Calculated properties

Q: What does rev-vdW-DF2 give for PbTeI₆ in R3̄?
A: The unit cell volume (hexagonal axes, 24 atoms) is 997.7 Å³.

Q: What does LDA give for Cd3F2Br2Cl2 in Fmmm?
A: The unit cell volume (Z = 4) is 961.8 Å³.

Q: What does r²SCAN+D3(BJ) give for C2ClNO in P-1 (remark: doubtful)?
A: The unit cell volume (Z = 2) is 172.8 Å³ and the volume per atom is 17.28 Å³.

Q: What does HSEsol give for TlLuSe₂ in R3̄m?
A: The unit cell volume (hexagonal axes, Z = 3) is 325.6 Å³.

Q: What does rigid-ion Morse (force field) give for Sr₂GeO₄ (strontium orthogermanate) in I4/mmm?
A: The unit cell volume (14 atoms) is 183.9 Å³.

Q: What does r2SCAN give for Ag₂Pt₃HfSe₆ in Cm?
A: The unit cell volume (Z = 2) is 510.0 Å³.

Task: estimate the MACE-MPA-0 (machine-learned potential) result for FePd3 in I4/mmm.
Answer: unit cell volume (Z = 2) 118.0 Å³

Task: estimate the MACE-MPA-0 (machine-learned potential) result for anti-K2NiF4-type Ca₄As₂O.
Answer: unit cell volume 325.8 Å³ and number of atoms in the cell 14

Task: estimate the optPBE-vdW result for Hg₄PbSe₄Te in Imm2.
Answer: unit cell volume 687.4 Å³, number of atoms in the cell 20 and volume per atom 34.37 Å³

Q: What does r²SCAN+D4 give for bismuthinite (Bi2S3) in Pnma?
A: The unit cell volume is 505.8 Å³ and the number of atoms in the cell is 20.

Task: estimate the PBEsol result for Cs₆TeSO₈F₂ in F4̄3m.
Answer: unit cell volume (72 atoms) 1744 Å³

Q: What does PBEsol give for Ta2AsP in Imm2?
A: The unit cell volume (8 atoms) is 129.8 Å³.

Task: estimate the r²SCAN+rVV10 result for CsCoFeO₄ in I4̄.
Answer: unit cell volume 276.1 Å³ and number of atoms in the cell 14

Q: What does r2SCAN give for Au2GeBi in Pmmn?
A: The unit cell volume (Z = 2) is 180.2 Å³.

Task: estimate the PBEsol result for Na₂LaSbTe₃S in Pm.
Answer: unit cell volume (8 atoms) 242.2 Å³

Q: What does WC give for NiCu in Pm3̄m?
A: The unit cell volume (2 atoms) is 21.78 Å³.

Q: What does r2SCAN give for V₂CuPd₅ in I4/mmm?
A: The unit cell volume (Z = 2) is 224.7 Å³.

Task: estimate the r²SCAN+D3(BJ)+SOC result for CdClI in P2₁/m.
Answer: unit cell volume (6 atoms) 190.7 Å³ and volume per atom 31.79 Å³

Q: What does RPBE give for monoclinic potassium chlorate?
A: The unit cell volume (Z = 2) is 212.7 Å³.

Q: What does MACE-MPA-0+D3(BJ) (machine-learned potential) give for TaNbP₂ in Pc?
A: The unit cell volume (8 atoms) is 120.4 Å³.

Q: What does r2SCAN give for Hf₂MoAl₃ in Cmcm?
A: The unit cell volume is 418.3 Å³, the number of atoms in the cell is 24 and the volume per atom is 17.43 Å³.

Q: What does PBEsol give for Mg₂HfS₃O in Cm?
A: The unit cell volume is 288.5 Å³ and the number of formula units Z is 2.

Q: What does PBE+U give for cubic lead zirconate?
A: The unit cell volume is 73.37 Å³ and the number of formula units Z is 1.

Q: What does LAK give for Ga5AsSb4 in I-4?
A: The unit cell volume is 584.4 Å³ and the number of formula units Z is 2.

Q: What does PET-OMat-S (machine-learned potential) give for Mg₃Hg₃Se₅S in Cm?
A: The unit cell volume is 675.4 Å³, the number of atoms in the cell is 24 and the volume per atom is 28.14 Å³.

Task: estimate the r2SCAN result for WN₂ (tungsten dinitride) in Cm.
Answer: unit cell volume (18 atoms) 211.9 Å³ and volume per atom 11.77 Å³

Q: What does r2SCAN give for Hf₂RhAl₃ in R3̄m?
A: The unit cell volume (hexagonal axes) is 299.5 Å³, the number of formula units Z is 3 and the volume per atom is 16.64 Å³.

Q: What does r²SCAN+D4 give for P₄Se₂S₂ in Cmc2₁?
A: The unit cell volume is 879.4 Å³, the number of formula units Z is 4 and the volume per atom is 27.48 Å³.

Task: estimate the PET-OMAD-S (machine-learned potential) result for Cu6Si in R-3m.
Answer: unit cell volume (hexagonal axes) 241.2 Å³ and number of atoms in the cell 21

Task: estimate the r2SCAN result for NbGa in I4₁/amd.
Answer: unit cell volume (16 atoms) 264.3 Å³ and volume per atom 16.52 Å³

Q: What does LDA give for Li₃Ba₂Mg in P6₃/mmc?
A: The unit cell volume (Z = 2) is 367.1 Å³.

Q: What does PET-OMAD-S (machine-learned potential) give for CdHg3S3Te in P3m1?
A: The unit cell volume is 218.3 Å³ and the number of formula units Z is 1.